DFT results

chalcopyrite cadmium tin diphosphide, tin self-interstitial (Snᵢ), in the growth that favours it most by r2SCAN+rVV10 with HSE06 band edges (remark: further charges may be stable) -> defect formation energy of the +2 charge state for EF at the valence band edge 1.84 eV, defect formation energy of the +1 charge state for EF at the valence band edge 2.67 eV, defect formation energy of the 0 charge state for EF at the valence band edge 3.58 eV
Al₆F₂₁NaRb₂ in C2, No. 5, barium incorporated on the rubidium sublattice (Ba_Rb), in the growth that favours it most by r2SCAN with HSE06 band edges (remark: further charges may be stable; By its imaginary polar vibration the perfect crystal would distort at 0 K, and these numbers are for the undistorted form) -> defect formation energy of the +1 charge state for EF at the valence band edge -6.37 eV, defect formation energy of the 0 charge state for EF at the valence band edge 1.93 eV